Computed values

When Li2FePd3O8 (space group R-3m) is calculated with r2SCAN meta-GGA, the Fe atomic magnetic moment μ(Fe) is 3.89 μB and the Pd atomic magnetic moment μ(Pd) is -0.18 μB.

When YZrSb (space group No. 129) is calculated with r²SCAN+rVV10, the Y atomic magnetic moment μ(Y) is 0.14 μB and the Zr atomic magnetic moment μ(Zr) is 0.12 μB.

We ran r²SCAN+rVV10 on NaSrPuCl<sub>6</sub> (space group No. 163) and found that its Pu atomic magnetic moment μ(Pu) is 4.71 μB.

We ran r2SCAN meta-GGA on Fe<sub>2</sub>CoPt<sub>6</sub> (space group No. 69) and found that its Fe atomic magnetic moment μ(Fe) is 3.43 μB and its Co atomic magnetic moment μ(Co) is 2.19 μB.

We ran r²SCAN+rVV10 on LaYBi (space group No. 129) and found that its La atomic magnetic moment μ(La) is 0.16 μB and its Y atomic magnetic moment μ(Y) is -0.19 μB.

We ran r²SCAN+rVV10 on Rb<sub>2</sub>GdP<sub>2</sub>S<sub>7</sub> (space group No. 5) and found that its Gd atomic magnetic moment μ(Gd) is 6.98 μB.

When PaHCl<sub>2</sub> (space group No. 160) is calculated with r²SCAN+rVV10, the Pa atomic magnetic moment μ(Pa) is 1.16 μB and the H atomic magnetic moment μ(H) is 0.04 μB.

We ran r²SCAN+U on UIn2NaBr6 (space group R3) and found that its U atomic magnetic moment μ(U) is 2.78 μB.

When Y<sub>2</sub>Co<sub>3</sub>Ru (space group No. 166) is calculated with r2SCAN meta-GGA, the Y atomic magnetic moment μ(Y) is -0.28 μB, the Co atomic magnetic moment μ(Co) is 1.68 μB and the Ru atomic magnetic moment μ(Ru) is 0.94 μB.

We ran r²SCAN+U on Li6CrCl8 (space group I4/mmm) and found that its Cr atomic magnetic moment μ(Cr) is 3.47 μB.

We ran r2SCAN meta-GGA on Ba<sub>2</sub>AgF<sub>6</sub> (space group No. 64) and found that its Ag atomic magnetic moment μ(Ag) is 0.56 μB.

We ran r²SCAN+U on NiAuO2 (space group R-3m) and found that its Ni atomic magnetic moment μ(Ni) is 1.41 μB, its Au atomic magnetic moment μ(Au) is -0.13 μB and its O atomic magnetic moment μ(O) is -0.06 μB.

When Ba<sub>2</sub>Pd<sub>2</sub>Al (space group No. 166) is calculated with r²SCAN+rVV10, the Ba atomic magnetic moment μ(Ba) is 0.05 μB.

When MnFeZnGa (space group No. 119) is calculated with r2SCAN meta-GGA, the Mn atomic magnetic moment μ(Mn) is 3.32 μB, the Fe atomic magnetic moment μ(Fe) is 2.40 μB, the Zn atomic magnetic moment μ(Zn) is -0.09 μB and the Ga atomic magnetic moment μ(Ga) is -0.14 μB.

We ran r²SCAN+rVV10 on MnH2Te2 (space group C2/m) and found that its Mn atomic magnetic moment μ(Mn) is 3.54 μB and its Te atomic magnetic moment μ(Te) is -0.18 μB.

We ran r2SCAN meta-GGA on AgPdF<sub>5</sub> (space group No. 71) and found that its Ag atomic magnetic moment μ(Ag) is 0.26 μB and its Pd atomic magnetic moment μ(Pd) is -0.06 μB.

When CsCoAsCl6 (space group C2) is calculated with r²SCAN+U+rVV10, the Co atomic magnetic moment μ(Co) is 2.68 μB.

When LaCuNb<sub>2</sub>O<sub>7</sub>Cl (space group No. 55) is calculated with r²SCAN+U, the Cu atomic magnetic moment μ(Cu) is 0.66 μB and the Cl atomic magnetic moment μ(Cl) is 0.16 μB.

We ran r²SCAN+rVV10 on PbNpBr<sub>6</sub> (space group No. 12) and found that its Np atomic magnetic moment μ(Np) is 2.97 μB.

When K<sub>2</sub>Sc<sub>2</sub>PaS<sub>6</sub> (space group No. 12) is calculated with r²SCAN+rVV10, the Pa atomic magnetic moment μ(Pa) is 0.87 μB.

We ran r2SCAN meta-GGA on NaEuMo<sub>2</sub>O<sub>8</sub> (space group No. 82) and found that its Eu atomic magnetic moment μ(Eu) is 5.98 μB.

We ran r2SCAN meta-GGA on LaY2Pd (space group Cmcm) and found that its La atomic magnetic moment μ(La) is 0.15 μB, its Y atomic magnetic moment μ(Y) is 0.14 μB and its Pd atomic magnetic moment μ(Pd) is 0.04 μB.

When GdAu2Zn3 (space group P6/mmm) is calculated with r2SCAN meta-GGA, the Gd atomic magnetic moment μ(Gd) is 7.13 μB.

When K<sub>2</sub>Ce<sub>2</sub>PuS<sub>6</sub> (space group No. 12) is calculated with r²SCAN+rVV10, the Ce atomic magnetic moment μ(Ce) is 0.64 μB and the Pu atomic magnetic moment μ(Pu) is 4.60 μB.